We ran r2SCAN+rVV10 on Cu₂CrS₄ (copper chromium sulfide) (I4̄2m, No. 121) and found that its 1D u_rms(Cu) at 0 K is 0.049 Å, its 1D u_rms(Cr) at 0 K is 0.040 Å and its 1D u_rms(S) at 0 K is 0.053 Å.
When Ag2CdI4 (I-42m) is calculated with r2SCAN+rVV10, the 1D u_rms(Ag) at 0 K is 0.061 Å, the 1D u_rms(Cd) at 0 K is 0.053 Å and the 1D u_rms(I) at 0 K is 0.051 Å.
We ran r2SCAN meta-GGA on La₄Ge₃S₁₂ (R3c, No. 161) and found that its 1D u_rms(La) at 0 K is 0.041 Å, its 1D u_rms(Ge) at 0 K is 0.041 Å and its 1D u_rms(S) at 0 K is 0.055 Å.
We ran r2SCAN+rVV10 on CrMo₂Se₂S₄ (R3m, No. 160) and found that its 1D u_rms(Cr) at 0 K is 0.040 Å, its 1D u_rms(Mo) at 0 K is 0.032 Å, its 1D u_rms(Se) at 0 K is 0.040 Å and its 1D u_rms(S) at 0 K is 0.045 Å.
We ran r2SCAN+rVV10 on La₂Te₄SeS (Amm2, No. 38) and found that its 1D u_rms(La) at 0 K is 0.037 Å, its 1D u_rms(Te) at 0 K is 0.039 Å, its 1D u_rms(Se) at 0 K is 0.042 Å and its 1D u_rms(S) at 0 K is 0.055 Å.
We ran r2SCAN meta-GGA on scheelite-type BaWO4 (I41/a) and found that its 1D u_rms(Ba) at 0 K is 0.038 Å, its 1D u_rms(W) at 0 K is 0.033 Å and its 1D u_rms(O) at 0 K is 0.064 Å.
We ran r2SCAN+rVV10 on TlHg5Cl11 (C2/m) and found that its 1D u_rms(Tl) at 0 K is 0.058 Å, its 1D u_rms(Hg) at 0 K is 0.046 Å and its 1D u_rms(Cl) at 0 K is 0.066 Å.
We ran r2SCAN meta-GGA on SD-Li₂PO₂N and found that its 1D u_rms(Li) at 0 K is 0.080 Å, its 1D u_rms(P) at 0 K is 0.038 Å, its 1D u_rms(O) at 0 K is 0.056 Å and its 1D u_rms(N) at 0 K is 0.052 Å.